Calculated properties

A defect pair of In substituting for Hf and Sn substituting for Hf in baddeleyite-type hafnium oxide was studied in DFT-r2SCAN, where its metastable (-/2-) CTL above the VBM equals 4.19 eV and its metastable (2-/3-) CTL above the VBM equals 3.73 eV.
A defect pair of O substituting for N and antisite Si on the N sublattice in β-silicon nitride was studied in DFT-r2SCAN (remark: some electrons of O_N–Si_N(-4) may be the host's own; O_N–Si_N(-4) may not be converged), where its metastable (3-/4-) CTL above the VBM equals 4.41 eV.
A defect pair of C substituting for O and Hf substituting for In in bixbyite indium oxide was studied in DFT-r2SCAN, where its metastable (4+/3+) CTL above the VBM equals 1.08 eV and its metastable (+/0) CTL above the VBM equals 1.49 eV.
Within DFT-HSE06, a defect pair of Sr substituting for Zr and Ta substituting for Zr in m-zirconia (remark: the host may rearrange around Sr_Zr–Ta_Zr(+1)) is found to have a metastable (+/0) CTL above the VBM of 1.20 eV and a metastable (+/0) CTL below the CBM of 4.01 eV.
A defect pair of Cl substituting for O and S substituting for O in β-gallium oxide [#12] was studied in DFT-HSE06 (remark: Cl_O–S_O(+5) may not be converged), where its metastable (5+/4+) CTL above the VBM equals 1.58 eV and its metastable (5+/4+) CTL below the CBM equals 2.60 eV.
A defect pair of Sr substituting for Hf and H in an interstitial position in ordered Hf0.5Zr0.5O2 [#7] (an ordered alloy) was studied in DFT-HSE06, where its metastable (0/-) CTL above the VBM equals 0.89 eV, its metastable (0/-) CTL below the CBM equals 4.69 eV, its metastable (2-/3-) CTL above the VBM equals 2.48 eV and its metastable (2-/3-) CTL below the CBM equals 3.10 eV.
Within DFT-r2SCAN, interstitial O in hexagonal lanthanum oxide is found to have a metastable (+/0) CTL above the VBM of -0.03 eV, a metastable (0/-) CTL above the VBM of 1.86 eV and a metastable (-/2-) CTL above the VBM of 1.01 eV.